First-principles data

formula & symmetry & system & functional & remark & result \\
\hline
magnesium monosulfide & P63mc, no. 186 & free holes & HSE06+SOC & - & Seebeck coefficient at 600 K (doping 1e+18 per cm³) 757 μV/K; Seebeck coefficient at 600 K (doping 1e+19 per cm³) 559 μV/K; Seebeck coefficient at 600 K (doping 1e+20 per cm³) 364 μV/K; Seebeck coefficient at 600 K (doping 1e+21 per cm³) 191 μV/K \\
La3Zn3Ge2SbO14 & P321 & holes & r2SCAN+SOC & The holes are so heavy that they may hop rather than move in bands, which the calculation assumes & Seebeck coefficient at 600 K (doping 1e+18 per cm³) 800 μV/K; Seebeck coefficient at 600 K (doping 1e+19 per cm³) 601 μV/K; Seebeck coefficient at 600 K (doping 1e+20 per cm³) 403 μV/K; Seebeck coefficient at 600 K (doping 1e+21 per cm³) 206 μV/K \\
cesium octafluororhenate(VII) & P4/nmm, no. 129 & free holes & r2SCAN+SOC & The holes are so heavy that they may hop rather than move in bands, which the calculation assumes & Seebeck coefficient at 600 K (doping 1e+18 per cm³) 833 μV/K; Seebeck coefficient at 600 K (doping 1e+19 per cm³) 635 μV/K; Seebeck coefficient at 600 K (doping 1e+20 per cm³) 436 μV/K; Seebeck coefficient at 600 K (doping 1e+21 per cm³) 232 μV/K \\
CdS & R3m & electrons & HSE06+SOC & - & Seebeck coefficient at 600 K (doping 1e+18 per cm³) -361 μV/K; Seebeck coefficient at 600 K (doping 1e+19 per cm³) -176 μV/K; Seebeck coefficient at 600 K (doping 1e+20 per cm³) -55 μV/K \\